Simulation summary

DFT (PBE) gives Sm3Ir2Pt2Al4 in Immm (remark: 4f moments left out) a net spin moment of 0.0 μ_B/atom. DFT (PBE) predicts that Ti2TaAl in Fm-3m has a net spin moment of 0.0 μ_B/atom. DFT (r2SCAN) gives K2ThMo3O12 in C2/c a net spin moment of 0.0 μ_B/atom. DFT (r2SCAN) gives Zn3Se3·8H2O in P21 a net spin moment of 0.0 μ_B/atom. DFT (r2SCAN) predicts that ordered Cs0.75Li0.25Sn in Cmcm has a net spin moment of 0.0 μ_B/atom. r²SCAN+rVV10 gives ordered Hg0.5Zn0.5Te in P-4m2 a net spin moment of 0.0 μ_B/atom. rev-vdW-DF2 predicts that TiClF3 in I4mm has a net spin moment of 0.0 μ_B/atom. DFT (r2SCAN) predicts that Ba2PtH2O2 in I4/mmm has a net spin moment of 0.0 μ_B/atom. r²SCAN+rVV10 predicts that Cs2BiCl3F2 in Cmcm has a net spin moment of 0.0 μ_B/atom. r²SCAN+D4 predicts that WS3Cl in P-1 has a net spin moment of 0.0 μ_B/atom. DFT (r2SCAN) predicts that V2MoB4 in Immm has a net spin moment of 0.0 μ_B/atom. r²SCAN+rVV10 gives K3Bi4Se8 in R-3m a net spin moment of 0.0 μ_B/atom. DFT (PBE) gives MnCoP in F-43m a net spin moment of 0.0 μ_B/atom. When MnCoP (Pnma) is measured, the saturation moment per atom is 1 μB (approximate). DFT (PBE) gives Li2SiS3 in Cmc2_1 a net spin moment of 0.0 μ_B/atom. DFT (r2SCAN) predicts that AcSnGe in Cmcm has a net spin moment of 0.0 μ_B/atom. r²SCAN+rVV10 predicts that CaBe4CN2 in P4/mmm has a net spin moment of 0.0 μ_B/atom. HSEsol predicts that ordered ZnSe0.5S0.5 in I-42d has a net spin moment of 0.0 μ_B/atom. r²SCAN+rVV10 gives Pt2B in P6_3/mmc a net spin moment of 0.0 μ_B/atom. r²SCAN+rVV10 predicts that Na4H2Cl in R-3m has a net spin moment of 0.0 μ_B/atom. DFT (PBE) gives CsHgCl3 in P2_13 a net spin moment of 0.0 μ_B/atom. r²SCAN+U predicts that Li3Fe2O5 in C2/m has a net spin moment of 0.0 μ_B/atom. HSEsol predicts that RbKGeF6 in P6_3mc has a net spin moment of 0.0 μ_B/atom. DFT (r2SCAN) predicts that SrRe2O8 in P4/nbm has a net spin moment of 0.0 μ_B/atom. DFT (PBEsol) predicts that RaSr3 in P63/mmc has a net spin moment of 0.0 μ_B/atom.